Simulation summary

Li2Na2Se3Te [P3m1, No. 156] was studied in PBE+D3(BJ), where its cell volume V equals 182.7 Å³, its number of formula units Z equals 1 and its volume per atom equals 22.84 Å³. Within r2SCAN+rVV10, CuK2NbS4 [Fddd, No. 70] is found to have a cell volume (64 atoms) of 1638 Å³ and a volume per atom of 25.60 Å³. Al2Ba2S9SnSr [P-3m1, No. 164] was studied in N12, where its volume of the unit cell (15 atoms) equals 328.5 Å³ and its volume per atom equals 21.90 Å³. CsYAl8 [C2/m] was studied in LDA, where its conventional cell volume (Z = 2) equals 425.5 Å³. AlC2InMo4 [P-6m2, No. 187] was studied in LDA, where its unit cell volume equals 108.0 Å³ and its number of formula units Z equals 1. Within HISS, AgInSn8 [C222, No. 21] is found to have a unit cell volume (20 atoms) of 531.3 Å³. Pd3Au [Fm-3m] was studied in PET-MAD-S 1.6 (machine-learned potential), where its cell volume V equals 251.4 Å³, its number of formula units Z equals 4 and its volume per atom equals 15.72 Å³. ordered Sc0.5Al0.5N [P-4m2, No. 115] was studied in PET-OMat-S (machine-learned potential), where its unit-cell volume (4 atoms) equals 50.34 Å³ and its volume per atom equals 12.59 Å³.